Calculated properties

* KInSe2 (No. 140): r2SCAN+rVV10 ΔH_f -1.1 eV atom⁻¹
* AlB3N3P (No. 187): DFT (LDA) ΔH_f 1.4 eV atom⁻¹
* Cs4Ta3VN8 (No. 81): DFT (r2SCAN) ΔH_f -1.1 eV atom⁻¹
* Ca2Pd2O5 (Pmc21): DFT (r2SCAN) ΔH_f -1.7 eV atom⁻¹